First-principles data

Formula	Space group	Theory	Remark	Result
ordered W0.5Mo0.5S2	Amm2, #38	HSE06 + spin-orbit coupling	-	Seebeck coefficient along a at zero doping and T = 900 K -127 μV K⁻¹; Seebeck coefficient Sb of the undoped material at 900 K 354 μV K⁻¹; Seebeck coefficient along c at zero doping and T = 900 K -263 μV K⁻¹
PrCuPb	P6_3/mmc, #194	HSE06 hybrid DFT	-	Seebeck coefficient along a at zero doping and T = 300 K -7 μV K⁻¹; Seebeck coefficient along a at zero doping and T = 600 K -16 μV K⁻¹; Seebeck coefficient along a at zero doping and T = 900 K -22 μV K⁻¹; Seebeck coefficient along c at zero doping and T = 300 K 7 μV K⁻¹; Seebeck coefficient along c at zero doping and T = 600 K 6 μV K⁻¹; Seebeck coefficient along c at zero doping and T = 900 K -1 μV K⁻¹
LaBiOS2	P4/nmm	HSE06 + spin-orbit coupling	-	Seebeck coefficient along a at zero doping and T = 600 K -142 μV K⁻¹; Seebeck coefficient along a at zero doping and T = 900 K -111 μV K⁻¹
Cu2O	Imma	r2SCAN + spin-orbit coupling	The undoped crystal's own electrons and holes change the coefficient by 10 μV/K or more up to 10²⁰ per cm³ at 300 K, up to 10²¹ at 600 K and up to 10²¹ at 900 K, and the second set's often at heavier doping and lower temperature too. Those values, of which some even have their sign reversed, hang on the overlap, and on giving electrons and holes the same relaxation time. r2SCAN can close a real gap. HSE06 gives these bands a gap of 0.80 eV	intrinsic thermopower at 300 K -60 μV K⁻¹; intrinsic thermopower at 600 K -63 μV K⁻¹; intrinsic thermopower at 900 K -65 μV K⁻¹
Nb3Sb2Te5	I-43m, #217	r2SCAN + spin-orbit coupling	The undoped crystal's own electrons and holes change the coefficient by 10 μV/K or more up to 10¹⁹ per cm³ at 900 K, and the second set's often at heavier doping and lower temperature too. Those values hang on the gap, and on giving electrons and holes the same relaxation time. r2SCAN usually makes a gap too narrow. HSE06 gives these bands a gap of 1.17 eV	intrinsic thermopower at 600 K -46 μV K⁻¹; intrinsic thermopower at 900 K 70 μV K⁻¹
CdInPS	R3m	r2SCAN + spin-orbit coupling	-	intrinsic thermopower at 600 K -644 μV K⁻¹; intrinsic thermopower at 900 K -411 μV K⁻¹
CaC6	R-3m	r2SCAN + spin-orbit coupling	The undoped crystal's own electrons and holes change the coefficient by 10 μV/K or more up to 10²¹ per cm³ at 300 K, up to 10²¹ at 600 K and up to 10²¹ at 900 K, and the second set's often at heavier doping and lower temperature too. Those values, of which some even have their sign reversed, hang on the overlap, and on giving electrons and holes the same relaxation time. r2SCAN can close a real gap. HSE06 gives these bands no gap	intrinsic thermopower at 300 K -2 μV K⁻¹; intrinsic thermopower at 600 K -3 μV K⁻¹; intrinsic thermopower at 900 K -5 μV K⁻¹
1T-ZrTe2	P-3m1, #164	r2SCAN + spin-orbit coupling	The undoped crystal's own electrons and holes change the coefficient by 10 μV/K or more up to 10²⁰ per cm³ at 300 K, up to 10²¹ at 600 K and up to 10²¹ at 900 K, and the second set's often at heavier doping and lower temperature too. Those values, of which some even have their sign reversed, hang on the overlap, and on giving electrons and holes the same relaxation time. r2SCAN can close a real gap. HSE06 gives these bands no gap	intrinsic thermopower at 300 K -16 μV K⁻¹; intrinsic thermopower at 600 K -29 μV K⁻¹; intrinsic thermopower at 900 K -35 μV K⁻¹
K2CuP	Cmcm	r2SCAN + spin-orbit coupling	The undoped crystal's own electrons and holes change the coefficient by 10 μV/K or more up to 10¹⁸ per cm³ at 900 K, and the second set's often at heavier doping and lower temperature too. Those values hang on the gap, and on giving electrons and holes the same relaxation time. r2SCAN usually makes a gap too narrow. HSE06 gives these bands a gap of 1.88 eV	intrinsic thermopower at 900 K -648 μV K⁻¹
YTa3N6	P2_1/m, #11	r2SCAN + spin-orbit coupling	The undoped crystal's own electrons and holes change the coefficient by 10 μV/K or more up to 10¹⁹ per cm³ at 900 K, and the second set's often at heavier doping and lower temperature too. Those values hang on the gap, and on giving electrons and holes the same relaxation time. r2SCAN usually makes a gap too narrow. HSE06 gives these bands a gap of 1.29 eV	undoped Seebeck coefficient along the best-conducting direction at 600 K -218 μV K⁻¹; undoped Seebeck coefficient along the best-conducting direction at 900 K -198 μV K⁻¹; intrinsic S at T = 600 K along the principal axis with the second-largest σ -244 μV K⁻¹; intrinsic S at T = 900 K along the principal axis with the second-largest σ -182 μV K⁻¹; undoped Seebeck coefficient along the third-best conducting direction at 600 K 408 μV K⁻¹; undoped Seebeck coefficient along the third-best conducting direction at 900 K 258 μV K⁻¹
Cu2BeSnTe4	I-4, #82	HSE06 + spin-orbit coupling	-	Seebeck coefficient along a at zero doping and T = 300 K -167 μV K⁻¹; Seebeck coefficient along a at zero doping and T = 600 K -112 μV K⁻¹; Seebeck coefficient along a at zero doping and T = 900 K -69 μV K⁻¹; Seebeck coefficient along c at zero doping and T = 300 K -193 μV K⁻¹; Seebeck coefficient along c at zero doping and T = 600 K -54 μV K⁻¹; Seebeck coefficient along c at zero doping and T = 900 K 8 μV K⁻¹
RhSbAs	P2_1/c, #14	r2SCAN + spin-orbit coupling	The undoped crystal's own electrons and holes change the coefficient by 10 μV/K or more up to 10¹⁹ per cm³ at 600 K and up to 10²⁰ at 900 K, and the second set's often at heavier doping and lower temperature too. Those values hang on the gap, and on giving electrons and holes the same relaxation time. r2SCAN usually makes a gap too narrow. HSE06 gives these bands a gap of 0.59 eV	undoped Seebeck coefficient along the third-best conducting direction at 300 K 79 μV K⁻¹; undoped Seebeck coefficient along the third-best conducting direction at 600 K -7 μV K⁻¹; undoped Seebeck coefficient along the third-best conducting direction at 900 K -58 μV K⁻¹
Hg2Ge2AsP3	C2	HSE06 + spin-orbit coupling	-	undoped Seebeck coefficient along the best-conducting direction at 300 K -355 μV K⁻¹; undoped Seebeck coefficient along the best-conducting direction at 600 K -260 μV K⁻¹; undoped Seebeck coefficient along the best-conducting direction at 900 K -185 μV K⁻¹; intrinsic S at T = 300 K along the principal axis with the second-largest σ -651 μV K⁻¹; intrinsic S at T = 600 K along the principal axis with the second-largest σ -308 μV K⁻¹; intrinsic S at T = 900 K along the principal axis with the second-largest σ -198 μV K⁻¹
ScAgGe	P-62m, #189	r2SCAN + spin-orbit coupling	The undoped crystal's own electrons and holes change the coefficient by 10 μV/K or more up to 10²⁰ per cm³ at 300 K, up to 10²¹ at 600 K and up to 10²¹ at 900 K, and the second set's often at heavier doping and lower temperature too. Those values, of which some even have their sign reversed, hang on the overlap, and on giving electrons and holes the same relaxation time. r2SCAN can close a real gap. HSE06 gives these bands no gap	Seebeck coefficient along a at zero doping and T = 300 K -8 μV K⁻¹; Seebeck coefficient along a at zero doping and T = 600 K 15 μV K⁻¹; Seebeck coefficient along a at zero doping and T = 900 K 29 μV K⁻¹; Seebeck coefficient along c at zero doping and T = 300 K -20 μV K⁻¹; Seebeck coefficient along c at zero doping and T = 600 K -13 μV K⁻¹; Seebeck coefficient along c at zero doping and T = 900 K 1 μV K⁻¹
CuAlSnSe4	I-4	HSE06 + spin-orbit coupling	-	Seebeck coefficient along a at zero doping and T = 900 K -530 μV K⁻¹; Seebeck coefficient along c at zero doping and T = 900 K -154 μV K⁻¹
YPSe3S	P-1, #2	r2SCAN + spin-orbit coupling	-	undoped Seebeck coefficient along the best-conducting direction at 900 K -229 μV K⁻¹; intrinsic S at T = 900 K along the principal axis with the second-largest σ -798 μV K⁻¹; undoped Seebeck coefficient along the third-best conducting direction at 900 K 417 μV K⁻¹
Ba2Ge	Pnma	r2SCAN + spin-orbit coupling	The undoped crystal's own electrons and holes change the coefficient by 10 μV/K or more up to 10¹⁸ per cm³ at 300 K, up to 10¹⁹ at 600 K and up to 10²⁰ at 900 K, and the second set's often at heavier doping and lower temperature too. Those values, of which some even have their sign reversed, hang on the gap, and on giving electrons and holes the same relaxation time. r2SCAN usually makes a gap too narrow. HSE06 gives these bands a gap of 0.33 eV	Seebeck coefficient along a at zero doping and T = 300 K -239 μV K⁻¹; Seebeck coefficient along a at zero doping and T = 600 K -103 μV K⁻¹; Seebeck coefficient along a at zero doping and T = 900 K -74 μV K⁻¹; Seebeck coefficient Sb of the undoped material at 300 K 55 μV K⁻¹; Seebeck coefficient Sb of the undoped material at 600 K 35 μV K⁻¹
SnNb3S6	P6_322, #182	r2SCAN + spin-orbit coupling	The undoped crystal's own electrons and holes change the coefficient by 10 μV/K or more up to 10²¹ per cm³ at 300 K, up to 10²¹ at 600 K and up to 10²¹ at 900 K, and the second set's often at heavier doping and lower temperature too. Those values hang on the overlap, and on giving electrons and holes the same relaxation time. r2SCAN can close a real gap. HSE06 gives these bands no gap	Seebeck coefficient along a at zero doping and T = 300 K 14 μV K⁻¹; Seebeck coefficient along a at zero doping and T = 600 K 27 μV K⁻¹; Seebeck coefficient along a at zero doping and T = 900 K 38 μV K⁻¹; Seebeck coefficient along c at zero doping and T = 300 K 24 μV K⁻¹; Seebeck coefficient along c at zero doping and T = 600 K 50 μV K⁻¹; Seebeck coefficient along c at zero doping and T = 900 K 77 μV K⁻¹
CdAlBiTe	R3m	r2SCAN + spin-orbit coupling	The undoped crystal's own electrons and holes change the coefficient by 10 μV/K or more up to 10¹⁸ per cm³ at 300 K, up to 10¹⁹ at 600 K and up to 10¹⁹ at 900 K, and the second set's often at heavier doping and lower temperature too. Those values, of which some even have their sign reversed, hang on the gap, and on giving electrons and holes the same relaxation time. r2SCAN can close a real gap. HSE06 gives these bands a gap of 0.08 eV	Seebeck coefficient along a at zero doping and T = 300 K -23 μV K⁻¹; Seebeck coefficient along a at zero doping and T = 600 K -35 μV K⁻¹; Seebeck coefficient along a at zero doping and T = 900 K -44 μV K⁻¹; Seebeck coefficient along c at zero doping and T = 300 K -97 μV K⁻¹; Seebeck coefficient along c at zero doping and T = 600 K -101 μV K⁻¹; Seebeck coefficient along c at zero doping and T = 900 K -95 μV K⁻¹
InSbS	Cm, #8	HSE06 + spin-orbit coupling	-	intrinsic thermopower at 600 K -372 μV K⁻¹; intrinsic thermopower at 900 K -256 μV K⁻¹
Nb2Ru3Si2	R3m	HSE06 + spin-orbit coupling	-	intrinsic thermopower at 600 K -249 μV K⁻¹; intrinsic thermopower at 900 K -183 μV K⁻¹
SnSe2	R-3m, #166	r2SCAN + spin-orbit coupling	The undoped crystal's own electrons and holes change the coefficient by 10 μV/K or more up to 10¹⁹ per cm³ at 600 K and up to 10²⁰ at 900 K, and the second set's often at heavier doping and lower temperature too. Those values, of which some even have their sign reversed, hang on the gap, and on giving electrons and holes the same relaxation time. r2SCAN usually makes a gap too narrow. HSE06 gives these bands a gap of 0.95 eV	intrinsic thermopower at 300 K -382 μV K⁻¹; intrinsic thermopower at 600 K -202 μV K⁻¹; intrinsic thermopower at 900 K -150 μV K⁻¹
ZrPtGe	Pnma, #62	r2SCAN + spin-orbit coupling	The undoped crystal's own electrons and holes change the coefficient by 10 μV/K or more up to 10²⁰ per cm³ at 300 K, up to 10²¹ at 600 K and up to 10²¹ at 900 K, and the second set's often at heavier doping and lower temperature too. Those values, of which some even have their sign reversed, hang on the overlap, and on giving electrons and holes the same relaxation time. HSE06 gives these bands no gap	Seebeck coefficient along c at zero doping and T = 300 K -66 μV K⁻¹; Seebeck coefficient along c at zero doping and T = 600 K -48 μV K⁻¹; Seebeck coefficient along c at zero doping and T = 900 K -48 μV K⁻¹
Ca2Sb2S5	P2_1/c, #14	r2SCAN + spin-orbit coupling	-	undoped Seebeck coefficient along the best-conducting direction at 900 K -820 μV K⁻¹; intrinsic S at T = 900 K along the principal axis with the second-largest σ 847 μV K⁻¹
rhombohedral Sb2Se3	-	r2SCAN + spin-orbit coupling	The undoped crystal's own electrons and holes change the coefficient by 10 μV/K or more up to 10¹⁸ per cm³ at 300 K, up to 10¹⁹ at 600 K and up to 10²⁰ at 900 K, and the second set's often at heavier doping and lower temperature too. Those values hang on the gap, and on giving electrons and holes the same relaxation time. r2SCAN usually makes a gap too narrow. HSE06 gives these bands a gap of 0.19 eV	Seebeck coefficient along a at zero doping and T = 300 K -78 μV K⁻¹; Seebeck coefficient along c at zero doping and T = 300 K 50 μV K⁻¹; Seebeck coefficient along c at zero doping and T = 600 K 122 μV K⁻¹; Seebeck coefficient along c at zero doping and T = 900 K 187 μV K⁻¹
SbSiTe3	R-3, #148	HSE06 + spin-orbit coupling	-	Seebeck coefficient along a at zero doping and T = 600 K -410 μV K⁻¹; Seebeck coefficient along a at zero doping and T = 900 K -226 μV K⁻¹; Seebeck coefficient along c at zero doping and T = 600 K 326 μV K⁻¹; Seebeck coefficient along c at zero doping and T = 900 K 238 μV K⁻¹
AuO	C2/c, #15	r2SCAN + spin-orbit coupling	The undoped crystal's own electrons and holes change the coefficient by 10 μV/K or more up to 10²⁰ per cm³ at 300 K, up to 10²¹ at 600 K and up to 10²¹ at 900 K, and the second set's often at heavier doping and lower temperature too. Those values, of which some even have their sign reversed, hang on the overlap, and on giving electrons and holes the same relaxation time. r2SCAN can close a real gap. HSE06 gives these bands a gap of 0.08 eV	intrinsic thermopower at 300 K -4 μV K⁻¹; intrinsic thermopower at 600 K -5 μV K⁻¹; intrinsic thermopower at 900 K -5 μV K⁻¹
AuAsO3	C2/m, #12	HSE06 + spin-orbit coupling	-	undoped Seebeck coefficient along the third-best conducting direction at 300 K -235 μV K⁻¹; undoped Seebeck coefficient along the third-best conducting direction at 600 K -128 μV K⁻¹; undoped Seebeck coefficient along the third-best conducting direction at 900 K -86 μV K⁻¹
CuGaTeSe	I2_12_12_1, #24	HSE06 + spin-orbit coupling	-	Seebeck coefficient along a at zero doping and T = 600 K -554 μV K⁻¹; Seebeck coefficient along a at zero doping and T = 900 K -362 μV K⁻¹; Seebeck coefficient Sb of the undoped material at 600 K -545 μV K⁻¹; Seebeck coefficient Sb of the undoped material at 900 K -354 μV K⁻¹; Seebeck coefficient along c at zero doping and T = 600 K -572 μV K⁻¹; Seebeck coefficient along c at zero doping and T = 900 K -370 μV K⁻¹
HfSe2	R-3m, #166	HSE06 + spin-orbit coupling	-	Seebeck coefficient along a at zero doping and T = 600 K 52 μV K⁻¹; Seebeck coefficient along a at zero doping and T = 900 K -25 μV K⁻¹; Seebeck coefficient along c at zero doping and T = 600 K -442 μV K⁻¹; Seebeck coefficient along c at zero doping and T = 900 K -210 μV K⁻¹
1T-ZrS2	P-3m1	HSE06 + spin-orbit coupling	-	Seebeck coefficient along a at zero doping and T = 900 K -582 μV K⁻¹; Seebeck coefficient along c at zero doping and T = 900 K 881 μV K⁻¹
AuGeAs	C2, #5	r2SCAN + spin-orbit coupling	The undoped crystal's own electrons and holes change the coefficient by 10 μV/K or more up to 10¹⁹ per cm³ at 600 K and up to 10²⁰ at 900 K, and the second set's often at heavier doping and lower temperature too. Those values hang on the gap, and on giving electrons and holes the same relaxation time. r2SCAN usually makes a gap too narrow. HSE06 gives these bands a gap of 0.46 eV	undoped Seebeck coefficient along the third-best conducting direction at 300 K -417 μV K⁻¹; undoped Seebeck coefficient along the third-best conducting direction at 600 K -236 μV K⁻¹; undoped Seebeck coefficient along the third-best conducting direction at 900 K -140 μV K⁻¹